DFT results

HSE06 run on strontium palladium tin germanide (SrPdSn2Ge) (space group I4mm) finished: calculated band gap = 0.00 eV